Calculated properties

r2SCAN+U predicts that Rb4Co3O8 (No. 81) (remark: the magnetic order is undecided) has a total magnetic moment of 0.00 μB per formula unit.